{"formula": "RhScZnO4", "sg": "Imma, #74", "case": "at 600 K", "xc": "r²SCAN", "κ_lat [W m-1 K-1]": 11, "lattice thermal conductivity without isotope scattering [W m-1 K-1]": 11, "κ_lat (grain size 100 nm) [W m-1 K-1]": 6.7, "lattice component of thermal diffusivity [mm²/s]": 3.3, "C_V per unit volume [MJ/(m³ K)]": 3.39, "mode-heat-capacity-weighted average anharmonic linewidth as a percentage of frequency": 2.1}
{"formula": "ScLaBa3S6", "sg": "R-3c, #167", "case": "at 300 K", "xc": "r2SCAN+rVV10", "κ_lat [W m-1 K-1]": 2.1, "lattice thermal conductivity without isotope scattering [W m-1 K-1]": 2.1, "κ_lat (grain size 100 nm) [W m-1 K-1]": 1.4, "lattice component of thermal diffusivity [mm²/s]": 1.5, "C_V per unit volume [MJ/(m³ K)]": 1.43, "mode-heat-capacity-weighted average anharmonic linewidth as a percentage of frequency": 2.1}
{"formula": "tsumoite (bismuth monotelluride)", "case": "at 300 K", "xc": "r2SCAN+rVV10", "remark": "metallic, and in good metals electrons carry most of the heat; the lattice part leaves out scattering by electrons, so may be too high", "phononic part of the thermal conductivity for heat flow along the crystallographic a axis [W m-1 K-1]": 1.8, "b-axis lattice thermal conductivity [W m-1 K-1]": 1.8, "κ_L along c [W m-1 K-1]": 0.48}
{"formula": "high-pressure vanadyl pyrophosphate", "case": "at 600 K", "xc": "r2SCAN+U", "κ_lat [W m-1 K-1]": 3.7, "lattice thermal conductivity without isotope scattering [W m-1 K-1]": 3.8, "κ_lat (grain size 100 nm) [W m-1 K-1]": 3.0, "lattice component of thermal diffusivity [mm²/s]": 1.2, "C_V per unit volume [MJ/(m³ K)]": 3.10, "mode-heat-capacity-weighted average anharmonic linewidth as a percentage of frequency": 3.9}
{"formula": "HgSbP", "sg": "P3m1, #156", "case": "at 300 K", "xc": "r2SCAN+rVV10", "κ_lat [W m-1 K-1]": 1.4, "lattice thermal conductivity without isotope scattering [W m-1 K-1]": 1.4, "κ_lat (grain size 100 nm) [W m-1 K-1]": 1.3, "lattice component of thermal diffusivity [mm²/s]": 0.86, "C_V per unit volume [MJ/(m³ K)]": 1.67, "mode-heat-capacity-weighted average anharmonic linewidth as a percentage of frequency": 3.2}
{"formula": "MnAl12", "sg": "Im-3", "case": "at 600 K", "xc": "r²SCAN", "remark": "metallic, and in good metals electrons carry most of the heat; the lattice part leaves out scattering by electrons, so may be too high", "κ_lat [W m-1 K-1]": 3.0, "lattice thermal conductivity without isotope scattering [W m-1 K-1]": 3.0, "κ_lat (grain size 100 nm) [W m-1 K-1]": 2.7, "lattice component of thermal diffusivity [mm²/s]": 1.2, "C_V per unit volume [MJ/(m³ K)]": 2.52, "mode-heat-capacity-weighted average anharmonic linewidth as a percentage of frequency": 3.3}
{"formula": "TiNa8As4", "sg": "Fd-3m, #227", "case": "at 300 K", "xc": "r²SCAN", "κ_lat [W m-1 K-1]": 1.4, "lattice thermal conductivity without isotope scattering [W m-1 K-1]": 1.4, "κ_lat (grain size 100 nm) [W m-1 K-1]": 1.1, "lattice component of thermal diffusivity [mm²/s]": 0.88, "C_V per unit volume [MJ/(m³ K)]": 1.59, "mode-heat-capacity-weighted average anharmonic linewidth as a percentage of frequency": 2.4}
{"formula": "SrTiTeO6", "sg": "P312", "case": "at 600 K", "xc": "r²SCAN", "phononic part of the thermal conductivity for heat flow along the crystallographic a axis [W m-1 K-1]": 3.5, "b-axis lattice thermal conductivity [W m-1 K-1]": 3.5, "κ_L along c [W m-1 K-1]": 2.0}
{"formula": "PtBaTeO6", "sg": "P312, #149", "case": "at 300 K", "xc": "r²SCAN", "κ_lat [W m-1 K-1]": 8.3, "lattice thermal conductivity without isotope scattering [W m-1 K-1]": 8.4, "κ_lat (grain size 100 nm) [W m-1 K-1]": 5.8, "lattice component of thermal diffusivity [mm²/s]": 4.2, "C_V per unit volume [MJ/(m³ K)]": 2.00, "mode-heat-capacity-weighted average anharmonic linewidth as a percentage of frequency": 0.77}
{"formula": "In2BeS4", "sg": "I-42m, #121", "case": "at 600 K", "xc": "r²SCAN", "phononic part of the thermal conductivity for heat flow along the crystallographic a axis [W m-1 K-1]": 5.0, "b-axis lattice thermal conductivity [W m-1 K-1]": 5.0, "κ_L along c [W m-1 K-1]": 5.0}
{"formula": "FeMn2Ge5", "sg": "P-4n2, #118", "case": "at 600 K", "xc": "r²SCAN", "remark": "metallic, and in good metals electrons carry most of the heat; the lattice part leaves out scattering by electrons, so may be too high", "κ_lat [W m-1 K-1]": 1.3, "lattice thermal conductivity without isotope scattering [W m-1 K-1]": 1.3, "κ_lat (grain size 100 nm) [W m-1 K-1]": 1.2, "lattice component of thermal diffusivity [mm²/s]": 0.45, "C_V per unit volume [MJ/(m³ K)]": 2.81, "mode-heat-capacity-weighted average anharmonic linewidth as a percentage of frequency": 4.8}
{"formula": "WMgYNaO6", "sg": "P2_1, #4", "case": "at 600 K", "xc": "r²SCAN", "κ_lat [W m-1 K-1]": 2.5, "lattice thermal conductivity without isotope scattering [W m-1 K-1]": 2.5, "κ_lat (grain size 100 nm) [W m-1 K-1]": 2.1, "lattice component of thermal diffusivity [mm²/s]": 0.75, "C_V per unit volume [MJ/(m³ K)]": 3.36, "mode-heat-capacity-weighted average anharmonic linewidth as a percentage of frequency": 5.3}
{"formula": "Cr5CsSe8", "sg": "C2/m, #12", "case": "at 600 K", "xc": "r²SCAN", "κ_lat [W m-1 K-1]": 1.7, "lattice thermal conductivity without isotope scattering [W m-1 K-1]": 1.7, "κ_lat (grain size 100 nm) [W m-1 K-1]": 1.4, "lattice component of thermal diffusivity [mm²/s]": 0.95, "C_V per unit volume [MJ/(m³ K)]": 1.82, "mode-heat-capacity-weighted average anharmonic linewidth as a percentage of frequency": 2.7}
{"formula": "SmSI", "sg": "R-3m, #166", "case": "at 300 K", "xc": "r2SCAN+rVV10", "κ_lat [W m-1 K-1]": 2.2, "lattice thermal conductivity without isotope scattering [W m-1 K-1]": 2.2, "κ_lat (grain size 100 nm) [W m-1 K-1]": 1.6, "lattice component of thermal diffusivity [mm²/s]": 1.8, "C_V per unit volume [MJ/(m³ K)]": 1.20, "mode-heat-capacity-weighted average anharmonic linewidth as a percentage of frequency": 1.8}
{"formula": "SrAc2H4S2", "sg": "I4/mmm", "case": "at 300 K", "xc": "r²SCAN", "phononic part of the thermal conductivity for heat flow along the crystallographic a axis [W m-1 K-1]": 9.8, "b-axis lattice thermal conductivity [W m-1 K-1]": 9.8, "κ_L along c [W m-1 K-1]": 4.9}
{"formula": "GaS2", "sg": "P-1, #2", "case": "at 600 K", "xc": "r2SCAN+rVV10", "phononic part of the thermal conductivity for heat flow along the crystallographic a axis [W m-1 K-1]": 4.8, "b-axis lattice thermal conductivity [W m-1 K-1]": 0.75, "κ_L along c [W m-1 K-1]": 3.4}
{"formula": "holmium(III) sulfide (Ho2S3)", "sg": "Pnma, #62", "case": "at 300 K", "xc": "r²SCAN", "κ_lat [W m-1 K-1]": 3.5, "lattice thermal conductivity without isotope scattering [W m-1 K-1]": 3.5, "κ_lat (grain size 100 nm) [W m-1 K-1]": 2.5, "lattice component of thermal diffusivity [mm²/s]": 1.9, "C_V per unit volume [MJ/(m³ K)]": 1.81, "mode-heat-capacity-weighted average anharmonic linewidth as a percentage of frequency": 1.8}
{"formula": "ZrO2", "sg": "Pnma", "case": "at 300 K", "expt.": "ZrO2 (cubic, Fm-3m): thermal conductivity = 2.09 W/(m K) (ceramic, approximate)", "xc": "r²SCAN", "κ_lat [W m-1 K-1]": 12, "lattice thermal conductivity without isotope scattering [W m-1 K-1]": 12, "κ_lat (grain size 100 nm) [W m-1 K-1]": 7.8, "lattice component of thermal diffusivity [mm²/s]": 4.7, "C_V per unit volume [MJ/(m³ K)]": 2.62, "mode-heat-capacity-weighted average anharmonic linewidth as a percentage of frequency": 1.8}
{"formula": "wurtz-kesterite SnCoLi2S4", "case": "at 300 K", "xc": "r²SCAN", "phononic part of the thermal conductivity for heat flow along the crystallographic a axis [W m-1 K-1]": 9.2, "b-axis lattice thermal conductivity [W m-1 K-1]": 8.2, "κ_L along c [W m-1 K-1]": 8.1}
{"formula": "Cr5ZnSe8", "sg": "F-43m, #216", "case": "at 300 K", "xc": "r²SCAN", "remark": "metallic, and in good metals electrons carry most of the heat; the lattice part leaves out scattering by electrons, so may be too high", "κ_lat [W m-1 K-1]": 5.3, "lattice thermal conductivity without isotope scattering [W m-1 K-1]": 5.4, "κ_lat (grain size 100 nm) [W m-1 K-1]": 3.0, "lattice component of thermal diffusivity [mm²/s]": 2.9, "C_V per unit volume [MJ/(m³ K)]": 1.84, "mode-heat-capacity-weighted average anharmonic linewidth as a percentage of frequency": 0.99}
{"formula": "AlCdSbS", "sg": "R3m, #160", "case": "at 600 K", "xc": "r2SCAN+rVV10", "phononic part of the thermal conductivity for heat flow along the crystallographic a axis [W m-1 K-1]": 4.4, "b-axis lattice thermal conductivity [W m-1 K-1]": 4.4, "κ_L along c [W m-1 K-1]": 3.7}
{"formula": "CaMgSi", "sg": "Pnma", "case": "at 300 K", "xc": "r²SCAN", "κ_lat [W m-1 K-1]": 5.7, "lattice thermal conductivity without isotope scattering [W m-1 K-1]": 5.9, "κ_lat (grain size 100 nm) [W m-1 K-1]": 4.2, "lattice component of thermal diffusivity [mm²/s]": 3.4, "C_V per unit volume [MJ/(m³ K)]": 1.67, "mode-heat-capacity-weighted average anharmonic linewidth as a percentage of frequency": 1.0}
{"formula": "LiHoO2", "sg": "P21/c", "case": "at 300 K", "xc": "r²SCAN", "phononic part of the thermal conductivity for heat flow along the crystallographic a axis [W m-1 K-1]": 6.9, "b-axis lattice thermal conductivity [W m-1 K-1]": 6.6, "κ_L along c [W m-1 K-1]": 5.9}
{"formula": "MnGe2Te4", "sg": "R-3m", "case": "at 300 K", "xc": "r2SCAN+rVV10", "remark": "metallic, and in good metals electrons carry most of the heat; the lattice part leaves out scattering by electrons, so may be too high", "phononic part of the thermal conductivity for heat flow along the crystallographic a axis [W m-1 K-1]": 4.4, "b-axis lattice thermal conductivity [W m-1 K-1]": 4.4, "κ_L along c [W m-1 K-1]": 0.62}
{"formula": "zinc disulfide (ZnS2)", "sg": "Pa-3, #205", "case": "at 300 K", "xc": "r²SCAN", "κ_lat [W m-1 K-1]": 2.8, "lattice thermal conductivity without isotope scattering [W m-1 K-1]": 2.8, "κ_lat (grain size 100 nm) [W m-1 K-1]": 1.8, "lattice component of thermal diffusivity [mm²/s]": 1.3, "C_V per unit volume [MJ/(m³ K)]": 2.13, "mode-heat-capacity-weighted average anharmonic linewidth as a percentage of frequency": 5.6}
{"formula": "yttrium sesquichloride (Y2Cl3)", "sg": "C2/m, #12", "case": "at 600 K", "xc": "r2SCAN+rVV10", "phononic part of the thermal conductivity for heat flow along the crystallographic a axis [W m-1 K-1]": 1.2, "b-axis lattice thermal conductivity [W m-1 K-1]": 3.0, "κ_L along c [W m-1 K-1]": 1.3}
{"formula": "iron oxychloride (FeOCl)", "sg": "Pmmn, #59", "case": "at 300 K", "xc": "r2SCAN+U+rVV10", "κ_lat [W m-1 K-1]": 9.8, "lattice thermal conductivity without isotope scattering [W m-1 K-1]": 10, "κ_lat (grain size 100 nm) [W m-1 K-1]": 5.8, "lattice component of thermal diffusivity [mm²/s]": 4.6, "C_V per unit volume [MJ/(m³ K)]": 2.11, "mode-heat-capacity-weighted average anharmonic linewidth as a percentage of frequency": 2.2}
{"formula": "InCoLa2O6", "sg": "P2_1/c, #14", "case": "at 300 K", "xc": "r2SCAN+U", "κ_lat [W m-1 K-1]": 4.3, "lattice thermal conductivity without isotope scattering [W m-1 K-1]": 4.3, "κ_lat (grain size 100 nm) [W m-1 K-1]": 2.9, "lattice component of thermal diffusivity [mm²/s]": 1.6, "C_V per unit volume [MJ/(m³ K)]": 2.67, "mode-heat-capacity-weighted average anharmonic linewidth as a percentage of frequency": 2.5}
{"formula": "BaGeB2S6", "sg": "P1, #1", "case": "at 600 K", "xc": "r²SCAN", "phononic part of the thermal conductivity for heat flow along the crystallographic a axis [W m-1 K-1]": 1.9, "b-axis lattice thermal conductivity [W m-1 K-1]": 1.6, "κ_L along c [W m-1 K-1]": 1.5}
{"formula": "Ba3Mn2HfO9", "sg": "P63/mmc", "case": "at 300 K", "xc": "r2SCAN+U", "phononic part of the thermal conductivity for heat flow along the crystallographic a axis [W m-1 K-1]": 6.0, "b-axis lattice thermal conductivity [W m-1 K-1]": 6.0, "κ_L along c [W m-1 K-1]": 6.7}
{"formula": "33R-silicon carbide", "sg": "R3m, #160", "case": "at 300 K", "expt.": "SiC (6H, P63mc): thermal conductivity = 4.9 W/(cm K) (298 K)", "xc": "r²SCAN", "κ_lat [W m-1 K-1]": 350, "lattice thermal conductivity without isotope scattering [W m-1 K-1]": 390, "κ_lat (grain size 100 nm) [W m-1 K-1]": 86, "lattice component of thermal diffusivity [mm²/s]": 160, "C_V per unit volume [MJ/(m³ K)]": 2.14, "mode-heat-capacity-weighted average anharmonic linewidth as a percentage of frequency": 0.14}
{"formula": "Be2GeSiAs4", "sg": "I-4, #82", "case": "at 300 K", "xc": "r²SCAN", "phononic part of the thermal conductivity for heat flow along the crystallographic a axis [W m-1 K-1]": 59, "b-axis lattice thermal conductivity [W m-1 K-1]": 59, "κ_L along c [W m-1 K-1]": 56}